We ran r2SCAN0 on Sb2O5 (antimony pentoxide) [C2/c] and found that its unit-cell volume is 313.7 Å³ and its number of formula units Z is 4. We ran r²SCAN on RuIr3B [P3m1] and found that its unit-cell volume is 63.25 Å³ and its number of atoms in the cell is 5. We ran r²SCAN on RuCo3Ni3 [R3m] (remark: doubtful) and found that its unit-cell volume (hexagonal axes) is 236.8 Å³ and its number of formula units Z is 3. We ran PBE on Na3AgBr4 [Pm-3m] and found that its unit-cell volume (Z = 1) is 212.8 Å³.